According to r²SCAN with HSE06 band edges, the H interstitial (H_i) in ZrK2Si3O9 [P6_3/m] (defect formation energy minimized over growth conditions) has a formation energy for E_F in the middle of the band gap of 1.23 eV.